First-principles data

We ran vdW-DF3-opt2 on chalcopyrite-type ZGP and found that its unit cell volume (16 atoms) is 321.6 Å³ and its volume per atom is 20.10 Å³. When CaLaAgS$_{3}$ in C2/m is calculated with r2SCAN+rVV10, the unit cell volume (24 atoms) is 563.5 Å³. We ran DFT-HSE06 on K$_{2}$In$_{2}$AsP in P-1 and found that its unit cell volume is 363.5 Å³ and its number of formula units Z is 2. When Mo$_{5}$P$_{3}$ in Pm is calculated with r2SCAN+rVV10, the cell volume is 458.6 Å³, the number of atoms in the cell is 32 and the volume per atom is 14.33 Å³.